Computed values

Crystal & Symmetry & Theory & Cell volume [Å³] & Number of formula units Z \\
\hline
magnesium aluminate (MgAl2O4) & No. 82 & r2SCAN & 168.8 & 2 \\